Task: estimate the PBEsol result for SrTiO3 [I4/m].
Answer: directionally averaged hole effective mass (harmonic mean) 2.234 m_e

Q: What does HSEsol give for Sr2CaNBi [P4/mmm, no. 123]?
A: The directionally averaged hole effective mass (harmonic mean) is 0.158 m_e.

Q: What does PBEsol give for NaAcPb2Se2S2 [Imm2]?
A: The directionally averaged hole effective mass (harmonic mean) is 0.133 m_e, the maximum phonon frequency at Γ (simulation cell) is 219.6 cm⁻¹ and the excess enthalpy over a mechanical mixture of I4/mmm NaAcPb2S4 and I4/mmm NaAcPb2Se4 is 7.219 meV/atom.

Task: estimate the r²SCAN result for MgCdHg4S6 [Cm] (+0.8% uniaxial strain along [100]).
Answer: directionally averaged hole effective mass (harmonic mean) 0.301 m_e, total energy per atom referenced to zero strain 0.216 meV/atom and uniaxial stress (tension positive) 0.376 GPa

Task: estimate the r2SCAN+rVV10 result for Sn4Mg4Te3Se5 [Cmm2, no. 35].
Answer: directionally averaged hole effective mass (harmonic mean) 0.255 m_e

Task: estimate the PBEsol result for RbKC2O2 [Cmcm] (-1.5% uniaxial strain along [010]) (remark: doubtful).
Answer: directionally averaged hole effective mass (harmonic mean) 2.400 m_e

Q: What does WC give for MgIn2Te4 [I4/m, no. 87]?
A: The directionally averaged hole effective mass (harmonic mean) is 0.538 m_e.

Task: estimate the r²SCAN result for Ca8N2Bi2TeSe [Amm2, no. 38].
Answer: directionally averaged hole effective mass (harmonic mean) 0.282 m_e